First-principles data

Crystal & Space group & Method & Result \\
\hline
trigonal Se & P3₂21 & PET-OMat-S+D3(BJ) (machine-learned potential) & unit-cell volume 75.87 Å³; number of atoms in the cell 3; volume per atom 25.29 Å³ \\
CsYbBr₃ & Pm3̄m & r2SCAN+rVV10 & unit-cell volume (Z = 1) 180.5 Å³ \\
Cs₃SbTe₄ & P1 & r2SCAN+rVV10 & unit-cell volume 365.9 Å³; number of formula units Z 1 \\
Ba₂Zr₇O₁₆ & P3̄1c & r2SCAN meta-GGA & unit-cell volume 659.0 Å³; number of formula units Z 2 \\